Simulation summary

| compound | space group | method | unit cell volume [Å³] | number of atoms in the cell |
|---|---|---|---|---|
| Y2Zn2TaN5 | #6 | DFT (r2SCAN) | 1072 | 80 |